Formula & Space group & System & Theory & Remark & Result \\
\hline
hexagonal lanthana & P-3m1 & Ti substituting for La (Ti_La) & HSE & - & PL FWHM (300 K, hole capture, initial charge 0) 0.79 eV \\
Ba3As2P & P-62m & - & r2SCAN+rVV10 and r2SCAN & signs depend on the cell's orientation & d11 -1.5 pC/N \\
Fm-3m Fe3Si(100) on P4mm PbTiO3(100) & - & - & r2SCAN+rVV10 & this method failed a lab check: work of separation & ideal work of separation (W_sep) 2.93 J/m² \\
Ba3SiF & C2/m & - & r2SCAN+rVV10 & - & stiffness coefficient c11 21.9 GPa; stiffness coefficient c12 11.5 GPa; stiffness coefficient c13 9.2 GPa; stiffness coefficient c22 47.7 GPa; stiffness coefficient c23 12.4 GPa; stiffness coefficient c33 32.6 GPa \\